First-principles data

We ran r2SCAN on half-Heusler FeZrTe (600 K) and found that its percentage ratio of third-order to harmonic forces under classical thermal sampling is 16, its percentage contribution of four-phonon processes to the scattering of heat-carrying phonons is 8 and its Wigner coherence term as a percentage of total κL is 2.

When NbP2S8 [P-4n2] (at 300 K) is calculated with r2SCAN, the percentage ratio of third-order to harmonic forces under classical thermal sampling is 16, the percentage contribution of four-phonon processes to the scattering of heat-carrying phonons is 12 and the Wigner coherence term as a percentage of total κL is 13.